First-principles data

Task: estimate the a search for hops corrected in HSE06 (with a learned potential, which alone relaxed some or all structures) result for orthorhombic NaTaO3 in Pnma (ion: O, by: vacancy, directions: 1) (remark: here with no correction for the supercell's size).
Answer: V_O hopping barrier E_mig for the easiest percolating pathway at the HSE06 level 0.51 eV